BaRh4As12 [Im-3] by r2SCAN -> Drude plasma frequency 2.28 eV, rms Fermi velocity ⟨v_F²⟩^(1/2) 2.88 ×10⁵ m/s, resistivity–mean free path product (ρλ) 30.1 ×10⁻¹⁶ Ω m²
La3Au2Ge2 [C2/m] by r2SCAN -> Drude plasma frequency 2.86 eV, rms Fermi velocity ⟨v_F²⟩^(1/2) 3.04 ×10⁵ m/s, resistivity–mean free path product (ρλ) 20.2 ×10⁻¹⁶ Ω m², lowest plasma frequency ω_p 2.40 eV, ħω_p (max) 3.52 eV, best-axis ρλ 14.0 ×10⁻¹⁶ Ω m²
Sr3Pd3Zn [C2/m] by r2SCAN -> Drude plasma frequency 2.76 eV, rms Fermi velocity ⟨v_F²⟩^(1/2) 4.56 ×10⁵ m/s, resistivity–mean free path product (ρλ) 32.3 ×10⁻¹⁶ Ω m², lowest plasma frequency ω_p 2.49 eV, ħω_p (max) 2.99 eV, best-axis ρλ 28.2 ×10⁻¹⁶ Ω m²
Y3RuIn3Ge2 [P-62m] by r2SCAN -> Drude plasma frequency 1.99 eV, rms Fermi velocity ⟨v_F²⟩^(1/2) 3.47 ×10⁵ m/s, resistivity–mean free path product (ρλ) 47.1 ×10⁻¹⁶ Ω m², lowest plasma frequency ω_p 1.74 eV, ħω_p (max) 2.41 eV, best-axis ρλ 32.1 ×10⁻¹⁶ Ω m²
Sc6Mg2CN [Fm-3m] by r2SCAN -> Drude plasma frequency 2.16 eV, rms Fermi velocity ⟨v_F²⟩^(1/2) 2.62 ×10⁵ m/s, resistivity–mean free path product (ρλ) 28.2 ×10⁻¹⁶ Ω m², current spin polarization -52 %
YAu2Zn9 [I41/amd] by r2SCAN -> Drude plasma frequency 4.16 eV, rms Fermi velocity ⟨v_F²⟩^(1/2) 7.05 ×10⁵ m/s, resistivity–mean free path product (ρλ) 21.5 ×10⁻¹⁶ Ω m², lowest plasma frequency ω_p 3.67 eV, ħω_p (max) 4.39 eV, best-axis ρλ 19.9 ×10⁻¹⁶ Ω m²
Mg7Ag5In [Imm2] by r2SCAN -> Drude plasma frequency 4.27 eV, rms Fermi velocity ⟨v_F²⟩^(1/2) 7.65 ×10⁵ m/s, resistivity–mean free path product (ρλ) 22.3 ×10⁻¹⁶ Ω m², lowest plasma frequency ω_p 3.96 eV, ħω_p (max) 4.65 eV, best-axis ρλ 19.3 ×10⁻¹⁶ Ω m²
Sn4TeSe4 [I4/m] by r2SCAN+rVV10 -> Drude plasma frequency 3.61 eV, rms Fermi velocity ⟨v_F²⟩^(1/2) 5.75 ×10⁵ m/s, resistivity–mean free path product (ρλ) 23.5 ×10⁻¹⁶ Ω m², lowest plasma frequency ω_p 3.45 eV, ħω_p (max) 3.90 eV, best-axis ρλ 19.6 ×10⁻¹⁶ Ω m²
MnGa2AlSe6 [C2/c] by r2SCAN -> Drude plasma frequency 0.94 eV, rms Fermi velocity ⟨v_F²⟩^(1/2) 1.98 ×10⁵ m/s, resistivity–mean free path product (ρλ) 123 ×10⁻¹⁶ Ω m², lowest plasma frequency ω_p 0.63 eV, ħω_p (max) 1.31 eV, best-axis ρλ 69.7 ×10⁻¹⁶ Ω m²
La2Co2Si2C [C2/m] by r2SCAN -> Drude plasma frequency 2.59 eV, rms Fermi velocity ⟨v_F²⟩^(1/2) 3.03 ×10⁵ m/s, resistivity–mean free path product (ρλ) 24.4 ×10⁻¹⁶ Ω m², lowest plasma frequency ω_p 1.80 eV, ħω_p (max) 3.02 eV, best-axis ρλ 18.0 ×10⁻¹⁶ Ω m²
SnGeP2 [Ima2] by r2SCAN -> Drude plasma frequency 6.94 eV, rms Fermi velocity ⟨v_F²⟩^(1/2) 12.6 ×10⁵ m/s, resistivity–mean free path product (ρλ) 13.5 ×10⁻¹⁶ Ω m², lowest plasma frequency ω_p 2.62 eV, ħω_p (max) 8.37 eV, best-axis ρλ 9.28 ×10⁻¹⁶ Ω m²
Ta4Nb3Mo2 [P-1] by r2SCAN -> Drude plasma frequency 5.22 eV, rms Fermi velocity ⟨v_F²⟩^(1/2) 4.22 ×10⁵ m/s, resistivity–mean free path product (ρλ) 8.51 ×10⁻¹⁶ Ω m², lowest plasma frequency ω_p 4.89 eV, ħω_p (max) 5.68 eV, best-axis ρλ 7.03 ×10⁻¹⁶ Ω m²
Y4MgAl3 [P4/mmm] by r2SCAN -> Drude plasma frequency 3.33 eV, rms Fermi velocity ⟨v_F²⟩^(1/2) 4.65 ×10⁵ m/s, resistivity–mean free path product (ρλ) 21.8 ×10⁻¹⁶ Ω m², lowest plasma frequency ω_p 3.31 eV, ħω_p (max) 3.34 eV, best-axis ρλ 21.2 ×10⁻¹⁶ Ω m²
Ba4Sr3Ca2 [C2/m] by r2SCAN -> Drude plasma frequency 1.39 eV, rms Fermi velocity ⟨v_F²⟩^(1/2) 2.47 ×10⁵ m/s, resistivity–mean free path product (ρλ) 68.4 ×10⁻¹⁶ Ω m², lowest plasma frequency ω_p 1.26 eV, ħω_p (max) 1.56 eV, best-axis ρλ 55.2 ×10⁻¹⁶ Ω m²
Zr5Ni4P4 [I4/m] by r2SCAN -> Drude plasma frequency 2.76 eV, rms Fermi velocity ⟨v_F²⟩^(1/2) 2.55 ×10⁵ m/s, resistivity–mean free path product (ρλ) 17.9 ×10⁻¹⁶ Ω m², lowest plasma frequency ω_p 2.38 eV, ħω_p (max) 3.41 eV, best-axis ρλ 12.5 ×10⁻¹⁶ Ω m²
Ba5In3Ga2Sn [P-6m2] by r2SCAN -> Drude plasma frequency 1.91 eV, rms Fermi velocity ⟨v_F²⟩^(1/2) 4.10 ×10⁵ m/s, resistivity–mean free path product (ρλ) 59.3 ×10⁻¹⁶ Ω m², lowest plasma frequency ω_p 1.28 eV, ħω_p (max) 2.16 eV, best-axis ρλ 49.1 ×10⁻¹⁶ Ω m²
Pd6Au3Al [P21/m] by r2SCAN -> Drude plasma frequency 4.41 eV, rms Fermi velocity ⟨v_F²⟩^(1/2) 4.75 ×10⁵ m/s, resistivity–mean free path product (ρλ) 14.3 ×10⁻¹⁶ Ω m², lowest plasma frequency ω_p 4.11 eV, ħω_p (max) 4.77 eV, best-axis ρλ 12.8 ×10⁻¹⁶ Ω m²
Cs3Bi2 [C2/c] by r2SCAN+rVV10 -> Drude plasma frequency 0.59 eV, rms Fermi velocity ⟨v_F²⟩^(1/2) 1.06 ×10⁵ m/s, resistivity–mean free path product (ρλ) 163 ×10⁻¹⁶ Ω m², lowest plasma frequency ω_p 0.48 eV, ħω_p (max) 0.69 eV, best-axis ρλ 121 ×10⁻¹⁶ Ω m²
Sr2In7Ga [P-4m2] by r2SCAN -> Drude plasma frequency 3.53 eV, rms Fermi velocity ⟨v_F²⟩^(1/2) 8.44 ×10⁵ m/s, resistivity–mean free path product (ρλ) 36.1 ×10⁻¹⁶ Ω m², lowest plasma frequency ω_p 2.24 eV, ħω_p (max) 4.02 eV, best-axis ρλ 28.4 ×10⁻¹⁶ Ω m²
ErOsB4 [Pbam] by r2SCAN -> Drude plasma frequency 2.98 eV, rms Fermi velocity ⟨v_F²⟩^(1/2) 5.00 ×10⁵ m/s, resistivity–mean free path product (ρλ) 29.5 ×10⁻¹⁶ Ω m², lowest plasma frequency ω_p 2.70 eV, ħω_p (max) 3.12 eV, best-axis ρλ 25.8 ×10⁻¹⁶ Ω m²
Mg16TiAl12 [I-43m] by r2SCAN -> Drude plasma frequency 3.47 eV, rms Fermi velocity ⟨v_F²⟩^(1/2) 4.47 ×10⁵ m/s, resistivity–mean free path product (ρλ) 21.7 ×10⁻¹⁶ Ω m², current spin polarization -21 %
Ca3In2Bi4 [Pnnm] by r2SCAN+rVV10 -> Drude plasma frequency 0.45 eV, rms Fermi velocity ⟨v_F²⟩^(1/2) 2.89 ×10⁵ m/s, resistivity–mean free path product (ρλ) 748 ×10⁻¹⁶ Ω m², lowest plasma frequency ω_p 0.44 eV, ħω_p (max) 0.47 eV, best-axis ρλ 738 ×10⁻¹⁶ Ω m²
CuVTe2 [P21/m] by r2SCAN -> Drude plasma frequency 0.81 eV, rms Fermi velocity ⟨v_F²⟩^(1/2) 2.09 ×10⁵ m/s, resistivity–mean free path product (ρλ) 206 ×10⁻¹⁶ Ω m², lowest plasma frequency ω_p 0.64 eV, ħω_p (max) 0.95 eV, best-axis ρλ 160 ×10⁻¹⁶ Ω m²
Ca8PtSn2 [C2/m] by r2SCAN -> Drude plasma frequency 1.86 eV, rms Fermi velocity ⟨v_F²⟩^(1/2) 3.62 ×10⁵ m/s, resistivity–mean free path product (ρλ) 54.7 ×10⁻¹⁶ Ω m², lowest plasma frequency ω_p 1.35 eV, ħω_p (max) 2.12 eV, best-axis ρλ 40.8 ×10⁻¹⁶ Ω m²
Ni4Ir3Zn [C2/m] by r2SCAN -> Drude plasma frequency 4.66 eV, rms Fermi velocity ⟨v_F²⟩^(1/2) 3.43 ×10⁵ m/s, resistivity–mean free path product (ρλ) 8.67 ×10⁻¹⁶ Ω m², lowest plasma frequency ω_p 3.63 eV, ħω_p (max) 5.65 eV, best-axis ρλ 6.14 ×10⁻¹⁶ Ω m²
Ni3CuGe [Cmcm] by r2SCAN -> Drude plasma frequency 4.99 eV, rms Fermi velocity ⟨v_F²⟩^(1/2) 4.66 ×10⁵ m/s, resistivity–mean free path product (ρλ) 9.85 ×10⁻¹⁶ Ω m², lowest plasma frequency ω_p 4.39 eV, ħω_p (max) 5.57 eV, best-axis ρλ 8.81 ×10⁻¹⁶ Ω m²
NbSi [Cmcm] by r2SCAN -> Drude plasma frequency 5.49 eV, rms Fermi velocity ⟨v_F²⟩^(1/2) 5.85 ×10⁵ m/s, resistivity–mean free path product (ρλ) 10.1 ×10⁻¹⁶ Ω m², lowest plasma frequency ω_p 4.69 eV, ħω_p (max) 6.71 eV, best-axis ρλ 6.45 ×10⁻¹⁶ Ω m²
Ca3Tl [Fm-3m] by r2SCAN -> Drude plasma frequency 3.32 eV, rms Fermi velocity ⟨v_F²⟩^(1/2) 3.97 ×10⁵ m/s, resistivity–mean free path product (ρλ) 19.4 ×10⁻¹⁶ Ω m²
Ti5VAu2 [P-4m2] by r2SCAN -> Drude plasma frequency 1.92 eV, rms Fermi velocity ⟨v_F²⟩^(1/2) 1.88 ×10⁵ m/s, resistivity–mean free path product (ρλ) 26.6 ×10⁻¹⁶ Ω m², lowest plasma frequency ω_p 1.63 eV, ħω_p (max) 2.05 eV, best-axis ρλ 23.6 ×10⁻¹⁶ Ω m²
Sc3ZnGa3Ge2 [P-62m] by r2SCAN -> Drude plasma frequency 3.00 eV, rms Fermi velocity ⟨v_F²⟩^(1/2) 3.96 ×10⁵ m/s, resistivity–mean free path product (ρλ) 23.2 ×10⁻¹⁶ Ω m², lowest plasma frequency ω_p 2.83 eV, ħω_p (max) 3.09 eV, best-axis ρλ 22.1 ×10⁻¹⁶ Ω m²
Hf2FeZn [P4/mmm] by r2SCAN -> Drude plasma frequency 3.84 eV, rms Fermi velocity ⟨v_F²⟩^(1/2) 4.06 ×10⁵ m/s, resistivity–mean free path product (ρλ) 14.9 ×10⁻¹⁶ Ω m², lowest plasma frequency ω_p 3.43 eV, ħω_p (max) 4.03 eV, best-axis ρλ 13.7 ×10⁻¹⁶ Ω m²
Sr4GaSn3 [Pmm2] by r2SCAN -> Drude plasma frequency 2.09 eV, rms Fermi velocity ⟨v_F²⟩^(1/2) 4.52 ×10⁵ m/s, resistivity–mean free path product (ρλ) 56.0 ×10⁻¹⁶ Ω m², lowest plasma frequency ω_p 0.54 eV, ħω_p (max) 3.06 eV, best-axis ρλ 28.1 ×10⁻¹⁶ Ω m²